DFT results

When antisite S on the B sublattice in AgHg₂BS₄ [#31] (growth conditions giving the lowest defect formation energy) is calculated with r²SCAN with HSE06 band edges (remark: further charges may be stable), the E_form at the VBM (q = +3) is 0.70 eV, the E_form at the VBM (q = +2) is 1.19 eV, the E_form at the VBM (q = +1) is 1.69 eV, the E_form at the VBM (q = 0) is 2.60 eV and the E_form at the VBM (q = -1) is 3.65 eV.
When a N-on-S substitution in monoclinic Cu₂SiS₃ (Wyck. 4a, frac. coords. 0.39 0.08 0.14, most defect-favoring growth limit) is calculated with r²SCAN with HSE06 band edges, the E_form at the VBM (q = 0) is 2.39 eV and the E_form at the VBM (q = -1) is 2.52 eV.
We ran r²SCAN with HSE06 band edges on a C-on-N substitution in Sr₂VN₃ [#15] (at (0, 0.55, 0.25), Wyckoff 4e, for the growth condition that minimizes the defect's E_f) (remark: further charges may be stable) and found that its E_form at the VBM (q = 0) is 1.65 eV and its E_form at the VBM (q = -1) is 2.48 eV.
When an In-on-Cd substitution in CdGaPS [#160] (growth conditions giving the lowest defect formation energy) is calculated with r²SCAN with HSE06 band edges, the E_form at the VBM (q = +1) is -1.22 eV, the E_form at the VBM (q = 0) is 0.89 eV and the E_form at the VBM (q = -1) is 3.46 eV.
We ran r²SCAN+rVV10 with HSE06 band edges on a Te self-interstitial in GaTeCl [#58] (growth conditions giving the lowest defect formation energy) (remark: further charges may be stable) and found that its E_form at the VBM (q = -2) is 6.56 eV.
We ran r²SCAN with HSE06 band edges on antisite Cu on the Zn sublattice in stannite CZGSe (growth conditions giving the lowest defect formation energy) and found that its E_form at the VBM (q = 0) is 0.45 eV and its E_form at the VBM (q = -1) is 0.51 eV.
We ran r²SCAN with HSE06 band edges on Sr on Ag's site in Ag2AlBS4 [I-4] (site 2c at 0 0.5 0.25, in the growth that favours it most) and found that its E_form at the VBM (q = +1) is 0.28 eV, its E_form at the VBM (q = 0) is 3.32 eV and its E_form at the VBM (q = -1) is 6.14 eV.
We ran r²SCAN with HSE06 band edges on a Mg-on-In substitution in wolframite-type indium vanadate (growth conditions giving the lowest defect formation energy) and found that its E_form at the VBM (q = +1) is 1.50 eV and its E_form at the VBM (q = -1) is 2.56 eV.
We ran r²SCAN with HSE06 band edges on a Ta self-interstitial in M'-type yttrium tantalate (growth conditions giving the lowest defect formation energy) and found that its E_form at the VBM (q = +5) is -11.90 eV, its E_form at the VBM (q = +4) is -9.29 eV, its E_form at the VBM (q = +3) is -6.33 eV, its E_form at the VBM (q = +2) is -3.15 eV and its E_form at the VBM (q = 0) is 4.88 eV.
We ran r²SCAN with HSE06 band edges on interstitial Ga in Sr3GaN3 [P63/m] (in the growth that favours it most) (remark: further charges may be stable) and found that its E_form at the VBM (q = +3) is 0.73 eV, its E_form at the VBM (q = +2) is 0.93 eV, its E_form at the VBM (q = +1) is 1.34 eV and its E_form at the VBM (q = 0) is 2.74 eV.
We ran r²SCAN+rVV10 with HSE06 band edges on an O-on-Te substitution in LaGaTe₂ [#11] (at (0.7, 0.25, 0.42), Wyckoff 2e, for the growth condition that minimizes the defect's E_f) (remark: further charges may be stable) and found that its E_form at the VBM (q = +2) is 2.27 eV, its E_form at the VBM (q = 0) is 2.06 eV, its E_form at the VBM (q = -1) is 3.23 eV, its E_form at the VBM (q = -2) is 4.39 eV, its E_form at the VBM (q = -3) is 5.84 eV and its E_form at the VBM (q = -4) is 7.36 eV.
When Mg on Al's site in La4Al2O9 [P21/c] (site 4e at 0.15 0.19 0.62, in the growth that favours it most) is calculated with r²SCAN with HSE06 band edges (remark: further charges may be stable), the E_form at the VBM (q = +1) is 1.70 eV, the E_form at the VBM (q = 0) is 1.64 eV and the E_form at the VBM (q = -1) is 2.84 eV.
We ran r²SCAN+rVV10 with HSE06 band edges on Br vacancy in CuHgSeBr [Pmma] (site 2e at 0.25 0 0.05, in equilibrium with the phases into which the crystal would decompose) (remark: further charges may be stable) and found that its E_form at the VBM (q = +1) is 0.33 eV and its E_form at the VBM (q = -1) is 4.38 eV.
When a Re-on-W substitution in WMoSe₄ [#187] (growth conditions giving the lowest defect formation energy) is calculated with r²SCAN+rVV10 with HSE06 band edges, the E_form at the VBM (q = +1) is -0.08 eV, the E_form at the VBM (q = 0) is 0.98 eV and the E_form at the VBM (q = -1) is 2.78 eV.
We ran r²SCAN with HSE06 band edges on an O self-interstitial in TbTaO₄ (terbium tantalate) [#15] (growth conditions giving the lowest defect formation energy) and found that its E_form at the VBM (q = +2) is 1.07 eV, its E_form at the VBM (q = +1) is 1.75 eV, its E_form at the VBM (q = 0) is 2.63 eV and its E_form at the VBM (q = -2) is 8.10 eV.
We ran r²SCAN with HSE06 band edges on a F-on-S substitution in SrB₂S₄ [#14] (at (0.27, 0.01, 0.86), Wyckoff 4e, for the growth condition that minimizes the defect's E_f) and found that its E_form at the VBM (q = +1) is -0.46 eV, its E_form at the VBM (q = 0) is 1.99 eV and its E_form at the VBM (q = -1) is 3.58 eV.
We ran r²SCAN+rVV10 with HSE06 band edges on an As-on-Se substitution in beta-germanium diselenide (at (0.43, 0.17, 0.4), Wyckoff 4e, for the growth condition that minimizes the defect's E_f) and found that its E_form at the VBM (q = +2) is 0.73 eV, its E_form at the VBM (q = +1) is 0.26 eV, its E_form at the VBM (q = 0) is 1.06 eV and its E_form at the VBM (q = -1) is 2.38 eV.
When a Sn self-interstitial in Pt₂SnS₆ [#12] (growth conditions giving the lowest defect formation energy) is calculated with r²SCAN+rVV10 with HSE06 band edges (remark: further charges may be stable), the E_form at the VBM (q = +4) is 0.21 eV, the E_form at the VBM (q = +3) is -0.04 eV and the E_form at the VBM (q = +2) is -0.12 eV.
When antisite Se on the S sublattice in MgGa₂Se₂S₂ [#166] (growth conditions giving the lowest defect formation energy) is calculated with r²SCAN+rVV10 with HSE06 band edges, the E_form at the VBM (q = +1) is -0.35 eV and the E_form at the VBM (q = 0) is 0.04 eV.
When a N-on-O substitution in In₃GaO₆ [#148] (18f site at (0.02, 0.2, 0.4), most favorable growth conditions for the defect) is calculated with r²SCAN with HSE06 band edges (remark: further charges may be stable), the E_form at the VBM (q = +3) is -0.63 eV, the E_form at the VBM (q = +1) is 1.78 eV, the E_form at the VBM (q = 0) is 2.92 eV and the E_form at the VBM (q = -1) is 4.96 eV.
When a F-on-Se substitution in Y₂MgSe₄ [#227] (growth conditions giving the lowest defect formation energy) is calculated with r²SCAN+rVV10 with HSE06 band edges, the E_form at the VBM (q = +1) is -0.75 eV and the E_form at the VBM (q = 0) is 1.38 eV.
We ran r²SCAN+rVV10 with HSE06 band edges on a Ba-on-K substitution in K₄GeSe₄ [#218] (24i site at (0.09, 0.35, 0.87), under the growth conditions most favorable for the defect) and found that its E_form at the VBM (q = +1) is -0.91 eV and its E_form at the VBM (q = -1) is 4.39 eV.
When a P interstitial in zircon-type hafnium orthosilicate (growth conditions giving the lowest defect formation energy) is calculated with r²SCAN with HSE06 band edges (remark: further charges may be stable), the E_form at the VBM (q = -2) is 17.36 eV and the E_form at the VBM (q = -3) is 22.08 eV.
When F on S's site in Ge3SeS2 [P21/m] (site 2e at 0.95 0.25 0.61, in the growth that favours it most) is calculated with r²SCAN+rVV10 with HSE06 band edges, the E_form at the VBM (q = +1) is 0.77 eV and the E_form at the VBM (q = -1) is 1.60 eV.
We ran r²SCAN with HSE06 band edges on P vacancy in Sr2P2S6 [P21/c] (in the growth that favours it most) (remark: further charges may be stable) and found that its E_form at the VBM (q = +3) is 0.07 eV, its E_form at the VBM (q = +2) is 0.06 eV, its E_form at the VBM (q = +1) is -0.41 eV, its E_form at the VBM (q = 0) is 2.02 eV and its E_form at the VBM (q = -1) is 4.04 eV.
We ran r²SCAN+rVV10 with HSE06 band edges on an O-on-Te substitution in Nb₂SiTe₄ [#14] (at (0.12, 0.73, 0.88), Wyckoff 4e, for the growth condition that minimizes the defect's E_f) and found that its E_form at the VBM (q = 0) is 2.74 eV.
We ran r²SCAN+rVV10 with HSE06 band edges on a Te vacancy in AgGaTeSe [#9] (growth conditions giving the lowest defect formation energy) and found that its E_form at the VBM (q = +2) is 1.61 eV, its E_form at the VBM (q = +1) is 2.39 eV, its E_form at the VBM (q = 0) is 1.95 eV, its E_form at the VBM (q = -1) is 2.79 eV, its E_form at the VBM (q = -2) is 3.81 eV and its E_form at the VBM (q = -3) is 5.82 eV.
We ran r²SCAN+rVV10 with HSE06 band edges on a P-on-S substitution in BiS₂ (bismuth disulfide) [#12] (4i site at (0.42, 0, 0.47), under the growth conditions most favorable for the defect) (remark: further charges may be stable) and found that its E_form at the VBM (q = +3) is 0.52 eV, its E_form at the VBM (q = +2) is 1.15 eV, its E_form at the VBM (q = +1) is 1.56 eV and its E_form at the VBM (q = -1) is 2.66 eV.
When an O self-interstitial in Ruddlesden-Popper Sr₂HfO₄ (growth conditions giving the lowest defect formation energy) is calculated with r²SCAN with HSE06 band edges (remark: further charges may be stable; The perfect crystal gains by a distortion that a defect or a carrier set off in another calculation, so it is probably unstable at 0 K, and these numbers are for the undistorted form), the E_form at the VBM (q = -1) is 3.45 eV and the E_form at the VBM (q = -2) is 5.73 eV.
We ran r²SCAN with HSE06 band edges on Si vacancy in 21R-SiC [R3m] (site 3a at 0 0 0.62, in the growth that favours it most) and found that its E_form at the VBM (q = +2) is 3.17 eV, its E_form at the VBM (q = +1) is 4.67 eV, its E_form at the VBM (q = 0) is 6.71 eV, its E_form at the VBM (q = -1) is 8.22 eV, its E_form at the VBM (q = -2) is 10.68 eV and its E_form at the VBM (q = -3) is 13.70 eV.
We ran r²SCAN with HSE06 band edges on a Bi self-interstitial in AgBi₄F₁₃ [#82] (growth conditions giving the lowest defect formation energy) (remark: further charges may be stable) and found that its E_form at the VBM (q = -3) is 17.62 eV.
When Sb on Sn's site in Ag2CdSnS4 [Pc] (in the growth that favours it most) is calculated with r²SCAN+rVV10 with HSE06 band edges (remark: further charges may be stable), the E_form at the VBM (q = +1) is -0.20 eV, the E_form at the VBM (q = 0) is 0.91 eV and the E_form at the VBM (q = -1) is 1.91 eV.